compound, symmetry, theory, result
TlSnF₃, Pm3̄m, PBE, cell volume 104.2 Å³; number of atoms in the cell 5
cubic perovskite PTO, -, optB88-vdW, unit cell volume (Z = 1) 62.59 Å³
CaPb2BrCl5, Cm, rVV10, unit cell volume (Z = 2) 538.5 Å³
SnFI, Pnma, rVV10, unit cell volume 324.4 Å³; number of atoms in the cell 12